First-principles data

formula, space group, system, theory, cross-section at the first peak of the P K edge by the Bethe-Salpeter equation [Mb]
B1 F6 P1, P2₁3, element: P, the Bethe-Salpeter equation for an X-ray absorption spectrum (on r²SCAN's bands), 1.28